Zr5As2Te4 [C2/m] by DFT-r2SCAN -> E_surf for the lowest-energy termination of the most easily formed face 0.40 J/m^2, work function ϕ of the energetically favoured termination of the easiest-to-form crystal face 3.96 eV
Sc2Rh5P2 [P4/mmm] by DFT-r2SCAN -> E_surf for the lowest-energy termination of the most easily formed face 1.05 J/m^2, work function ϕ of the energetically favoured termination of the easiest-to-form crystal face 2.75 eV